{"formula": "CrPaF₆", "sg": "#139", "xc": "r2SCAN+U", "calculated band gap Eg [eV]": 1.2}
{"formula": "ZnCr₅S₈", "sg": "#119", "xc": "r²SCAN", "zz component of the Zn electric-field-gradient tensor in its principal axis system [×10²¹ V/m²]": 1.75, "quadrupole asymmetry parameter for zinc": 0.00, "unsigned quadrupole coupling constant (QCC) of Zn [MHz]": 5.16, "maximum zinc nuclear quadrupole resonance (NQR) frequency [MHz]": 1.55}
{"formula": "ordered Sr₀.₅Ca₁.₅Ag₃In", "sg": "#160", "xc": "PBEsol", "cell volume per atom [A^3/atom]": 23}
{"formula": "Ag2GeO3", "sg": "Cc", "xc": "r²SCAN", "crystal density [g/cc]": 6.217, "average nearest-neighbour interatomic distance [angstrom]": 1.903, "length of lattice vector a [angstrom]": 5.738, "b lattice parameter [angstrom]": 11.55, "unit-cell edge length c [angstrom]": 5.606, "cell angle beta (conventional cell) [degrees]": 104.6}
{"formula": "Cs₂KNbTe₄", "sg": "#121", "xc": "r2SCAN+rVV10", "E(VB) − E(VB−1) [eV]": 0.00}
{"formula": "ScHf2NbN4", "sg": "P2/m", "xc": "r²SCAN", "remark": "metallic, and in good metals electrons carry most of the heat", "Pugh ratio (K/G)": 1.61, "vl [km s⁻¹]": 6.95, "shear sound velocity [km s⁻¹]": 4.05, "mean sound speed [km s⁻¹]": 4.50, "TD [K]": 597, "minimum lattice thermal conductivity [W/mK]": 1.7}
{"formula": "amorphous silicon yttrium oxynitride (Si₀.₇₇Y₀.₂₃O₀.₄₆₆N₀.₉₄₆)", "xc": "r²SCAN", "remark": "a learned potential made the glass", "ε(0)": 10.5}
{"formula": "Nb₃SeBr₇", "sg": "#156", "xc": "r2SCAN+rVV10", "zz component of the Nb electric-field-gradient tensor in its principal axis system [×10²¹ V/m²]": -9.59, "quadrupole asymmetry parameter for niobium": 0.03, "unsigned quadrupole coupling constant (QCC) of Nb [MHz]": 74.2, "maximum niobium nuclear quadrupole resonance (NQR) frequency [MHz]": 12.4, "zz component of the Se electric-field-gradient tensor in its principal axis system [×10²¹ V/m²]": -2.23, "quadrupole asymmetry parameter for selenium": 0.00}
{"formula": "Hf₂ZrNbS₈", "sg": "#156", "xc": "rev-vdW-DF2", "D(E) averaged from about 0.4 eV below to about 0.4 eV above EF [states/eV per atom]": 0.239}
{"formula": "ZnIn₂S₄", "sg": "#10", "xc": "r2SCAN+rVV10", "number of electrons in occupied 3d states per Zn atom": 10, "mean energy of the filled zinc 3d states measured from the valence band edge [eV]": -5.85, "number of electrons in occupied 5s states per In atom": 0.9, "mean energy of the filled indium 5s states measured from the valence band edge [eV]": -6.13, "number of electrons in occupied 5p states per In atom": 1.5, "number of electrons in occupied 3p states per S atom": 4.8}
{"formula": "CaAgVO₄", "sg": "#62", "case": "electrons", "xc": "r2SCAN with spin–orbit coupling", "peak thermoelectric power factor per relaxation time at room temperature [×10¹⁰ W/(m K² s)]": 8.4, "peak thermoelectric power factor per relaxation time at 600 K [×10¹⁰ W/(m K² s)]": 17, "peak thermoelectric power factor per relaxation time at 900 K [×10¹⁰ W/(m K² s)]": 21}
{"formula": "YAl₃C₃", "sg": "#160", "xc": "r²SCAN", "calculated band gap Eg [eV]": 0.9}
{"formula": "GdO(OH)", "sg": "#11", "xc": "r2SCAN shifted to the HSE06 gap", "E_onset (direct absorption, α = 1/μm) [eV]": 5.98, "calculated blueshift of the absorption onset from the bandgap [eV]": 0.47, "E_onset (direct absorption, α = 10/μm) [eV]": 6.20, "coefficient of direct absorption for 589 nm light [per μm]": 0.00, "ideal solar cell efficiency η (thickness L = 0.5 μm, direct absorption) [%]": 0.0}
{"formula": "TiSi₂O₆", "sg": "#15", "case": "Siᵢ, at the defect's most favorable μ limit", "xc": "r2SCAN with HSE06 band edges", "E_form at the VBM (q = +4) [eV]": -9.53}
{"formula": "Sb4Se3", "sg": "Pnma", "xc": "rVV10", "lowest Γ-point phonon frequency excluding acoustic modes (imaginary reported as negative) [cm⁻¹]": 18.66}
{"formula": "HfTa₂Pt₂S₁₀", "sg": "#12", "case": "(100) biaxial strain, ε = +0.75%", "xc": "r2SCAN+D3(BJ)", "D(E) averaged from about 0.4 eV below to about 0.4 eV above EF [states/eV per atom]": 0.301, "energy relative to the unstrained structure [meV per atom]": 0.982, "mean in-plane normal stress in the tension-positive convention [GPa]": 0.986}